First-principles data

optB88-vdW predicts that monoclinic ZrHf2C in C2/m (remark: doubtful: it includes the strain energy of another functional's geometry) has a ΔE_mix vs. Immm Zr3C and Immm Hf3C of 6.951 meV per atom.